Ba₂CoOsO₆ (space group No. 225)
functional: DFT (r2SCAN)
remark: not the ground state
cell volume V: 522.6 Å³
number of formula units Z: 4

NiCo₂MnO₆ (space group No. 146)
functional: r²SCAN+U
cell volume V (hexagonal axes, 30 atoms): 270.6 Å³
volume per atom: 9.020 Å³

CuPt-type PtAg
functional: MACE-MPA-0 (machine-learned potential)
cell volume V (hexagonal axes): 98.43 Å³
number of formula units Z: 3
volume per atom: 16.40 Å³

BeIn₂SnAs₂P₂ (space group No. 5)
functional: PET-OMat-S (machine-learned potential)
cell volume V: 392.5 Å³
number of atoms in the cell: 16

YNb₃N₆ (space group No. 5)
functional: DFT (r2SCAN)
cell volume V (20 atoms): 279.6 Å³

Sc₄Bi₃Te (space group No. 65)
functional: optB86b-vdW
cell volume V: 421.2 Å³
number of formula units Z: 2

Pb₃Hg₂Te₅ (space group No. 166)
functional: DFT (r2SCAN)
cell volume V (hexagonal axes): 963.9 Å³
number of formula units Z: 3
volume per atom: 32.13 Å³

SrPbSe₂ (space group No. 123)
functional: DFT-PBEsol
cell volume V (Z = 1): 116.2 Å³

LiW₆Se₈ (space group No. 148)
functional: DFT-PBEsol
cell volume V (hexagonal axes): 889.2 Å³
number of formula units Z: 3
volume per atom: 19.76 Å³

Np₂O(PO₄)₂ (space group No. 64)
functional: DFT (r2SCAN)
cell volume V (Z = 4): 806.5 Å³

Be₃Hg₂Zn₃S₈ (space group No. 156)
functional: DFT (r2SCAN)
cell volume V (Z = 1): 303.7 Å³
volume per atom: 18.98 Å³

RbTlPb₂Cl₆ (space group No. 146)
functional: r²SCANh
cell volume V (hexagonal axes, Z = 3): 1020 Å³